HSE predicts that cesium lutetium manganese oxide (CsLuMnO3) [Cmcm] has a calculated minimum direct energy gap of 3.24 eV.
HSE predicts that intermetallic TiCoOsAl [F-43m] has a calculated minimum direct energy gap of 1.03 eV, a calculated E_g^SOC of 0.95 eV and a calculated minimum direct band gap with spin-orbit coupling of 0.97 eV.
HSE gives GeS2 [P42/nmc] a calculated minimum direct energy gap of 2.45 eV and a calculated E_g^SOC of 2.27 eV. Measurements on GeS2 (phase not stated) find a band gap of 3.4 eV.
HSE predicts that CdGa4P4S [R3m] has a calculated minimum direct energy gap of 2.31 eV, a density of 4.27 g cm⁻³ and a formation energy ΔE_cp relative to the most competing phases of 22 meV per atom.
HSE predicts that cesium cobalt plutonium sulfide (CsCoPu2S4) [Cmcm] has a calculated minimum direct energy gap of 0.70 eV.
HSE gives magnesium mercury selenide (MgHg2Se3) [Imm2] a calculated minimum direct energy gap of 0.93 eV, a calculated E_g^SOC of 0.83 eV, a density of 6.46 g cm⁻³ and a formation energy ΔE_cp relative to the most competing phases of 10 meV per atom.
HSE predicts that Ce2SiS5 [P21/c] has a calculated minimum direct energy gap of 3.36 eV. Experimentally, it has a band gap of 2.34 eV (monoclinic).
HSE predicts that C28H28Br2Cd2N4O10 [P-1] has a calculated minimum direct energy gap of 3.93 eV and a calculated E_g^SOC of 3.91 eV.
r²SCAN+rVV10 predicts that potassium copper phosphide (K5CuP2) [R-3m] has a calculated minimum direct energy gap of 1.60 eV.
HSE gives NaCa4B3N6 [Im-3m] a calculated minimum direct energy gap of 3.97 eV.
r²SCAN+U predicts that LiNbO3-type NiTiO3 has a calculated minimum direct energy gap of 3.11 eV.
r²SCAN+rVV10 predicts that C10H18CaO5 [P-1] has a calculated minimum direct energy gap of 5.67 eV.
r²SCAN0 gives hexagonal YInO3 [P63cm] a calculated minimum direct energy gap of 5.01 eV.
r²SCAN gives Ba2(NO3)(OH)3 [P-62m] a calculated minimum direct energy gap of 3.24 eV.
HSE gives Sr4(CN2)N2 [Pnma] a calculated minimum direct energy gap of 2.27 eV and a calculated E_g^SOC of 2.14 eV.
HSE gives CsSbO3 [R-3] a calculated minimum direct energy gap of 4.54 eV and a calculated E_g^SOC of 4.35 eV.
r²SCANh gives Sr2Si5N8 [Pmn21] (based on the r2SCAN crystal structure) a calculated minimum direct energy gap of 4.46 eV. In the lab, it shows an optical gap of 4.4 eV (approximate, reflection spectrum).
HSE gives C30H48O2 [P-1] a calculated minimum direct energy gap of 3.85 eV and a calculated E_g^SOC of 3.84 eV.
r²SCAN+rVV10 gives Sm2(C4O4)3·4H2O [P21/c] (remark: 4f levels left out) a calculated minimum direct energy gap of 3.14 eV.
HSE gives barium cerium sulfide (Ba3CeS7) [Imm2] a calculated minimum direct energy gap of 2.12 eV, a calculated E_g^SOC of 1.92 eV and a calculated minimum direct band gap with spin-orbit coupling of 2.03 eV.
HSE predicts that ordered Mg0.75Hg0.25Sb2 [C222] has a calculated minimum direct energy gap of 0.93 eV.
GW (G₀W₀@r²SCAN) predicts that BeCdSi2As4 [I-4] has a calculated minimum direct energy gap of 2.06 eV, a spectral weight of the quasiparticle peak at the VBM of 0.78, a CBM quasiparticle weight Z of 0.78, a calculated E_g^SOC of 1.85 eV and a calculated minimum direct band gap with spin-orbit coupling of 1.96 eV.
HSE predicts that cesium cadmium telluride (Cs2CdTe2) [Ibam] has a calculated minimum direct energy gap of 2.87 eV.
HSE predicts that CsAcF4 [P4/mmm] has a calculated minimum direct energy gap of 8.22 eV, a calculated E_g^SOC of 7.97 eV and a calculated minimum direct band gap with spin-orbit coupling of 7.98 eV.